{"formula": "Al2Nb2Ti3", "sg": "R-3m", "xc": "GAM", "atomic volume [Å³/atom]": 16.9}
{"formula": "MnAlCrO4", "sg": "Imma", "case": "at 300 K", "xc": "r²SCAN+U", "lattice contribution to the thermal conductivity [W m-1 K-1]": 27, "isotopically pure lattice thermal conductivity [W m-1 K-1]": 27, "phonon thermal conductivity κ_ph in grains of size 100 nm [W m-1 K-1]": 13, "lattice component of thermal diffusivity [mm²/s]": 9.3, "heat capacity at constant volume (C_v) [MJ/(m³ K)]": 2.86, "C_v-weighted anharmonic phonon linewidth as % of frequency": 0.77}
{"formula": "InGaZnO4 (IGZO)", "sg": "P2/m", "case": "Sn_Ga-V_Zn associate, an ordered alloy", "xc": "HSE06", "remark": "the host may rearrange around v_Zn(0)", "binding energy (> 0 is attractive) for neutral pair from neutral constituents [eV]": 2.50}
{"formula": "CuNi", "sg": "P4/nmm", "xc": "r2SCAN", "L* (CIELAB colour)": 85, "colour parameter a*": 1, "CIE 1976 b* coordinate": 5, "CIE 1976 a,b chroma": 5}
{"formula": "HfAg3S4", "sg": "P-43m", "xc": "r²SCAN+rVV10", "maximum sulfur nuclear quadrupole resonance (NQR) frequency [MHz]": 7.59}
{"formula": "Fe2CsP5O16", "sg": "Pc", "xc": "r²SCAN+U", "Cs 5p orbital occupancy per atom": 6.0, "VBM-referenced center of mass of the occupied Cs 5p partial DOS [eV]": -5.50, "Fe 3d orbital occupancy per atom": 5.6, "VBM-referenced center of mass of the occupied Fe 3d partial DOS [eV]": -5.63, "P 3p orbital occupancy per atom": 1.1, "VBM-referenced center of mass of the occupied P 3p partial DOS [eV]": -5.61}
{"formula": "C4H6ClLiO6", "sg": "P-1", "xc": "r²SCAN+rVV10", "H 1s orbital occupancy per atom": 0.7, "VBM-referenced center of mass of the occupied H 1s partial DOS [eV]": -4.15, "C 2p orbital occupancy per atom": 2.7, "VBM-referenced center of mass of the occupied C 2p partial DOS [eV]": -3.83, "O 2p orbital occupancy per atom": 4.7, "VBM-referenced center of mass of the occupied O 2p partial DOS [eV]": -2.81}
{"formula": "(100) InPd2U2 surface", "sg": "P4/mbm", "case": "3.7 Å film", "xc": "PBEsol", "D(E) averaged from about 0.2 eV below to about 0.2 eV above E_F [states/eV per atom]": 2.676, "spin polarisation near the Fermi level [%]": 42.72, "maximum local spin moment [Bohr magnetons]": 2.305}
{"formula": "Ni6GaZr", "sg": "P4/mmm", "xc": "r2SCAN", "atomic volume [Å³/atom]": 11.9}
{"formula": "MoCuF5", "sg": "C2/c", "xc": "r²SCAN+U", "calculated minimum direct energy gap [eV]": 1.15}
{"formula": "Ir2Rh4Fe3", "sg": "C2/m", "xc": "r2SCAN", "Fe 3d projected DOS at the Fermi level (states/eV per Fe atom)": 0.73, "Rh 4d projected DOS at the Fermi level (states/eV per Rh atom)": 0.97, "Ir 5d projected DOS at the Fermi level (states/eV per Ir atom)": 0.87}
{"formula": "YAsP4", "sg": "P2_1/m", "xc": "r2SCAN", "ω_LO,max [cm^-1]": 472}
{"formula": "Ti3CrS6", "sg": "R-3", "xc": "r2SCAN", "closest Ti–S contact distance [Å]": 2.42, "closest Cr–S contact distance [Å]": 2.44}
{"formula": "MoHf3C4", "sg": "Pm-3m", "xc": "PBEsol", "atomic volume [Å³/atom]": 11.6}
{"formula": "Sc2SnP", "sg": "R-3m", "xc": "r2SCAN", "D(E) averaged from about 0.2 eV below to about 0.2 eV above E_F [states/eV per atom]": 0.351, "average electron speed at the Fermi level [10⁵ m/s]": 5.282}
{"formula": "melt-quenched amorphous Al42.86O42.86N14.29", "case": "Ti_Al, mean over sites", "xc": "HSE06", "remark": "this method missed its lab check in oxides; a learned potential made the glass", "E_vert(+1→0) referenced to the valence band maximum [eV]": 3.98, "E_CBM − ε_vert(+1→0) [eV]": 0.59, "E_vert(0→+1) referenced to the valence band maximum [eV]": 1.42, "E_CBM − ε_vert(0→+1) [eV]": 3.15, "E_vert(-1→0) referenced to the valence band maximum [eV]": 3.00, "E_CBM − ε_vert(-1→0) [eV]": 1.56}
{"formula": "m-zirconia", "xc": "PBE0", "magnetization M [μB/atom]": 0.00}
{"formula": "interface between amorphous Ba0.8Si0.2O1.2 and GaN", "xc": "r²SCAN with hybrid band edges", "remark": "a learned potential made the glass", "VBO (barrier for holes) [eV]": 0.276}
{"formula": "C7H19Cl2N3OPtS", "sg": "Cc", "xc": "r²SCAN+rVV10", "enthalpy of formation [eV per atom]": -0.27}
{"formula": "BiRh3H", "sg": "Pm-3m", "xc": "r2SCAN", "L* (CIELAB colour)": 88, "colour parameter a*": -3, "CIE 1976 b* coordinate": 4, "CIE 1976 a,b chroma": 5}
{"formula": "Au5PdY6", "sg": "Cmmm", "xc": "r2SCAN", "Y 4d orbital occupancy per atom": 2.1, "DOS-weighted average of E − E_F over occupied Y 4d states [eV]": -2.57, "Pd 4d orbital occupancy per atom": 9.3, "DOS-weighted average of E − E_F over occupied Pd 4d states [eV]": -3.17, "Au 5d orbital occupancy per atom": 9.6, "DOS-weighted average of E − E_F over occupied Au 5d states [eV]": -5.08}
{"formula": "Hf3CeO8", "sg": "P-1", "case": "negative charge carriers (e⁻)", "xc": "HSE06 + spin-orbit coupling", "remark": "The electrons are so heavy that they may hop rather than move in bands, which the calculation assumes", "highest power factor normalised by the relaxation time at 300 K [×10¹⁰ W/(m K² s)]": 0.79, "highest power factor normalised by the relaxation time at 600 K [×10¹⁰ W/(m K² s)]": 0.62, "highest power factor normalised by the relaxation time at 900 K [×10¹⁰ W/(m K² s)]": 0.52}
{"formula": "ScAg8Al4", "sg": "I4/mmm", "xc": "r2SCAN", "magnitude of e²qQ/h at the Al site [MHz]": 2.92, "maximum aluminum nuclear quadrupole resonance (NQR) frequency [MHz]": 0.852}
{"formula": "BaZrN2(001)/SrTiO3(100) interface", "xc": "r²SCAN+rVV10 with HSE06 band edges", "valence band offset (BaZrN2 relative to SrTiO3) [eV]": 1.40, "conduction band offset (BaZrN2 relative to SrTiO3) [eV]": 0.0434}